DFT results

LaTeI (space group #14) by r²SCAN+rVV10 -> unit cell volume 469.0 Å³, number of formula units Z 4